compound & symmetry & method & result \\
\hline
PtCo3 & Fmmm & r²SCAN & volume of the conventional unit cell (16 atoms) 194.2 Å³; volume per atom 12.14 Å³ \\
Zn2(SeO3)Cl2 & P21/c & r2SCAN+rVV10 & volume of the conventional unit cell 580.5 Å³; number of atoms in the cell 32 \\
Bi1 In1 S2 & C2/m, no. 12 & HSE & volume of the conventional unit cell 413.4 Å³; number of formula units Z 4 \\
Co7 Er3 Mn2 & R-3m, no. 166 & r²SCAN & volume of the conventional unit cell (hexagonal axes, 36 atoms) 531.4 Å³ \\
Br3 Hg3 N1 & Pm, no. 6 & r²SCAN & volume of the conventional unit cell (Z = 1) 191.2 Å³ \\
C1 Cr1 S1 & Pmn2_1, no. 31 & LDA & volume of the conventional unit cell 62.98 Å³; number of atoms in the cell 6 \\
LuCuAl & P63/mmc & PET-OMAD-S (machine-learned potential) & volume of the conventional unit cell 107.2 Å³; number of atoms in the cell 6 \\
F4 La3 Lu1 Se4 & Imm2, no. 44 & PET-MAD-S 1.6 (machine-learned potential) & volume of the conventional unit cell (24 atoms) 602.0 Å³ \\
N5 Nb2 Sr1 Ti1 & C2/m, no. 12 & r²SCAN & volume of the conventional unit cell (Z = 8) 945.4 Å³; volume per atom 13.13 Å³ \\
Al4 B14 Ba6 O33 & P-1, no. 2 & MS2 & volume of the conventional unit cell (Z = 2) 1428 Å³; volume per atom 12.53 Å³ \\
chalcopyrite LiAlTe2 & - & HSE & volume of the conventional unit cell 479.5 Å³; number of formula units Z 4 \\
Ge1 Mo1 Ni1 Si1 & Pmm2, no. 25 & PET-OMat-S (machine-learned potential) & volume of the conventional unit cell (12 atoms) 162.5 Å³; volume per atom 13.54 Å³ \\
Pd2 Yb1 & Fd-3m, no. 227 & SCAN & volume of the conventional unit cell 422.8 Å³; number of atoms in the cell 24 \\
zinc blende CdTe & F-43m, no. 216 & r²SCAN & volume of the conventional unit cell 282.0 Å³; number of atoms in the cell 8; volume per atom 35.25 Å³ \\
Al3 Li1 Rh2 & P-3m1, no. 164 & r²SCAN & volume of the conventional unit cell (Z = 1) 79.92 Å³ \\
Ni14 Pd1 Pt1 & Amm2, no. 38 & r²SCAN & volume of the conventional unit cell 361.6 Å³; number of atoms in the cell 32 \\
Ge1 Li1 Zn1 & P-6m2, no. 187 & r²SCAN & volume of the conventional unit cell (Z = 3) 144.5 Å³; volume per atom 16.06 Å³ \\
ZrNi2Cu & I-4m2 & LDA & volume of the conventional unit cell (8 atoms) 101.4 Å³ \\
C4 Ge1 Mo4 Ti2 Zn1 & P-6m2, no. 187 & r²SCAN & volume of the conventional unit cell (Z = 1) 144.5 Å³ \\
LuTaO4 & Pc & r²SCAN & volume of the conventional unit cell 146.4 Å³; number of atoms in the cell 12 \\
ScAu4Zn6 & P-6m2 & r²SCAN & volume of the conventional unit cell 189.0 Å³; number of formula units Z 1 \\
Cu1 Dy3 Ge1 S7 & P6_3, no. 173 & r²SCAN & volume of the conventional unit cell (24 atoms) 487.7 Å³ \\
AgCuS & Cmcm & GGA-PBE & volume of the conventional unit cell (Z = 4) 230.1 Å³ \\
Cl2 F4 K2 Pt1 & I4/mmm, no. 139 & r²SCAN & volume of the conventional unit cell (18 atoms) 345.8 Å³; volume per atom 19.21 Å³ \\
Cr1 Mo1 N4 Ru2 & P-6m2, no. 187 & r²SCAN & volume of the conventional unit cell (Z = 1) 75.10 Å³; volume per atom 9.387 Å³ \\
Zr4Se3S & Pm-3m & r²SCAN & volume of the conventional unit cell 158.9 Å³; number of formula units Z 1; volume per atom 19.86 Å³ \\
Br1 Cu1 Se1 Zn1 & Pmmn, no. 59 & HSE06+D3 & volume of the conventional unit cell 175.0 Å³; number of formula units Z 2; volume per atom 21.88 Å³ \\
Ca4 Se5 Zn1 & I-4m2, no. 119 & SevenNet-l3i5 (machine-learned potential) & volume of the conventional unit cell 659.7 Å³; number of atoms in the cell 20; volume per atom 32.98 Å³ \\
Fe1 H4 Ti1 & Cmcm, no. 63 & r²SCAN & volume of the conventional unit cell (Z = 4) 155.5 Å³ \\
Fe1 Ge1 Li2 O4 & Pmn2_1, no. 31 & r2SCAN+U & volume of the conventional unit cell 174.4 Å³; number of atoms in the cell 16 \\
Al3 As1 S6 & R3, no. 146 & r²SCAN & volume of the conventional unit cell (hexagonal axes, 30 atoms) 731.1 Å³ \\
As3 P1 Sn6 & R-3m, no. 166 & r²SCAN & volume of the conventional unit cell (hexagonal axes) 902.8 Å³; number of formula units Z 3 \\